Calculated properties

* C6H10N2Na2O10S2Zn (P2_1/c): r2SCAN+rVV10 unit cell volume 667.9 Å³, number of formula units Z 2
* wurtsalt ZnZrN2 (P3m1): PET-MAD-S 1.6 (machine-learned potential) cell volume 48.95 Å³, number of atoms in the cell 4
* Sc5InN6 (P2/m): DFT-PBE unit cell volume 141.5 Å³, number of atoms in the cell 12
* ZnAlSiN3 (P21): DFT-r2SCAN volume of the unit cell (24 atoms) 247.7 Å³
* HfTaB4 (P6/mmm): DFT-r2SCAN volume of the unit cell 56.76 Å³, number of atoms in the cell 6, volume per atom 9.460 Å³
* SnTeS4 (P2/m): r2SCAN+D3(BJ) cell volume V (6 atoms) 142.9 Å³, volume per atom 23.82 Å³
* HfW3N4 (Cmmm): SevenNet-0 (machine-learned potential) unit cell volume (16 atoms) 168.5 Å³
* BaZrP2 (R-3m): DFT-PBEsol unit-cell volume (hexagonal axes) 286.2 Å³, number of formula units Z 3
* β-SnS (Cmcm): vdW-DF2 volume of the unit cell 237.2 Å³, number of atoms in the cell 8
* Sr2PdO3 (C2/c): DFT-r2SCAN unit-cell volume 362.9 Å³, number of atoms in the cell 24
* SrB6 (Pm-3m): DFT-r2SCAN volume of the unit cell (Z = 1) 73.41 Å³
* B2 RhMg: DFT (LDA) volume of the unit cell 28.30 Å³, number of formula units Z 1